Within DFT (PBEsol), RhNi3Pt in Cm is found to have a cell volume of 120.8 Å³ and a number of formula units Z of 2.